Calculated properties

* LiCr5Te8 (space group F-43m): r2SCAN+rVV10 energy above hull (E_hull) 46 meV per atom, cohesive energy per atom 3.38 eV/atom, N(E_F) 0.18 per eV per atom, γ_band 6.0 mJ/(mol K²), ρ_calc 5.80 g/cm3, formation energy with SOC -0.488 eV/atom
* Cu6GeNbS8 (space group P63mc): r2SCAN meta-GGA energy above hull (E_hull) 21 meV per atom, cohesive energy per atom 4.13 eV/atom, N(E_F) 0.43 per eV per atom, γ_band 16.2 mJ/(mol K²), ρ_calc 4.41 g/cm3
* HfFe4Ag (space group F-43m): r2SCAN meta-GGA energy above hull (E_hull) 131 meV per atom, cohesive energy per atom 4.65 eV/atom, N(E_F) 0.32 per eV per atom, γ_band 4.56 mJ/(mol K²), ρ_calc 10.01 g/cm3, formation energy with SOC -0.003 eV/atom
* AgAu4Mg3 (space group P4/mmm): r2SCAN meta-GGA energy above hull (E_hull) 6 meV per atom, cohesive energy per atom 3.19 eV/atom, N(E_F) 0.26 per eV per atom, γ_band 4.88 mJ/(mol K²), ρ_calc 11.52 g/cm3, formation energy with SOC -0.481 eV/atom
* Bi2NSc4 (space group I4/mmm): r2SCAN meta-GGA energy above hull (E_hull) 55 meV per atom, cohesive energy per atom 4.73 eV/atom, N(E_F) 0.63 per eV per atom, γ_band 10.29 mJ/(mol K²), ρ_calc 6.86 g/cm3, formation energy with SOC -1.070 eV/atom
* Cr4Ga (space group I4/m): r2SCAN meta-GGA energy above hull (E_hull) 0.0 meV per atom, cohesive energy per atom 3.42 eV/atom, N(E_F) 0.04 per eV per atom, γ_band 0.45 mJ/(mol K²), ρ_calc 6.96 g/cm3
* NiInGa4 (space group P21/m): r2SCAN meta-GGA energy above hull (E_hull) 99 meV per atom, cohesive energy per atom 3.16 eV/atom, N(E_F) 0.31 per eV per atom, γ_band 4.38 mJ/(mol K²), ρ_calc 7.35 g/cm3
* Y3ZnAl3 (space group C2/m): r2SCAN meta-GGA energy above hull (E_hull) 6 meV per atom, cohesive energy per atom 4.01 eV/atom, N(E_F) 0.48 per eV per atom, γ_band 7.98 mJ/(mol K²), ρ_calc 4.21 g/cm3
* orthorhombic CuS (space group Cmcm): r2SCAN meta-GGA energy above hull (E_hull) 8 meV per atom, cohesive energy per atom 3.71 eV/atom, N(E_F) 0.28 per eV per atom, γ_band 1.32 mJ/(mol K²), ρ_calc 4.74 g/cm3 [experiment: CuS (P63/mmc): cohesive energy 670.2 kJ/mol (standard enthalpy of atomisation at 298 K); CuS (hexagonal, P63/mmc): density 4.68 g/cm³ (293 K)]
* Ni10P6Sr (space group Cmce): r2SCAN meta-GGA energy above hull (E_hull) 4 meV per atom, cohesive energy per atom 4.71 eV/atom, N(E_F) 0.51 per eV per atom, γ_band 20.4 mJ/(mol K²), ρ_calc 6.47 g/cm3
* AlRh4Sc3 (space group R-3m): r2SCAN meta-GGA energy above hull (E_hull) 21 meV per atom, cohesive energy per atom 5.78 eV/atom, N(E_F) 0.18 per eV per atom, γ_band 3.36 mJ/(mol K²), ρ_calc 7.60 g/cm3
* Ti6NbSn (space group Amm2): r2SCAN meta-GGA energy above hull (E_hull) 49 meV per atom, cohesive energy per atom 4.86 eV/atom, N(E_F) 0.81 per eV per atom, γ_band 15.20 mJ/(mol K²), ρ_calc 5.81 g/cm3, formation energy with SOC -0.130 eV/atom